DFT results

calcium copper scandium selenide (CaCuScSe₃) in #11; GW (G0W0 from r²SCAN); Z factor at the valence band edge: 0.73; renormalisation factor Z at the conduction-band minimum: 0.75
intermetallic Y₂Zn₁₆Ga in #160; r²SCAN; modulus of rigidity (G): 64.4 GPa; Young modulus: 157 GPa; Poisson coefficient: 0.22; volumetric mass density: 7.28 g/cm3; K: 94.7 GPa; universal anisotropy factor A_U: 0.02